Computed values

MACE-MPA-0 (machine-learned potential) run on WS (P-6m2) (remark: doubtful: it relaxed to a cell whose proportions differ from the given one's by over 8%) finished: cell volume = 28.25 Å³, number of formula units Z = 1
MACE-MPA-0+D3(BJ) (machine-learned potential) run on Sr₃Zr₂O₇ (I4/mmm) finished: conventional cell volume = 364.3 Å³, number of formula units Z = 2
PBEsol run on Pb₃ZrHf₂O₉ (Amm2) finished: unit cell volume (Z = 2) = 425.9 Å³
HSE06 run on La₄Y₄BiSb₃ (I4mm) finished: unit cell volume (24 atoms) = 756.0 Å³, volume per atom = 31.50 Å³
r2SCAN run on Fe₆Al₅Ge (P2/m) finished: unit-cell volume (Z = 1) = 154.1 Å³
GFN1-xTB (tight binding) run on Mo2Si5C7 (R3m) finished: volume of the conventional unit cell (hexagonal axes, Z = 3) = 507.5 Å³
r2SCAN+rVV10 run on Hg₂GePo₄ (I-4) finished: unit cell volume = 492.2 Å³, number of atoms in the cell = 14
r2SCAN+rVV10 run on Ba₂LaCl₇ (C2/c) finished: unit cell volume = 1090 Å³, number of formula units Z = 4